Simulation summary

zirconium tetrachloride (ZrCl4) (No. 13) by DFT-LDA -> cell volume (Z = 2) 250.2 Å³